Simulation summary

According to PBEsol, La2Ni3PdZn3Ge3 (P3m1) has a unit-cell volume of 198.4 Å³ and a number of atoms in the cell of 12.
At the PET-OMat-S (machine-learned potential) level, NaPbI3 (Pm-3m) shows a cell volume (Z = 1) of 254.3 Å³.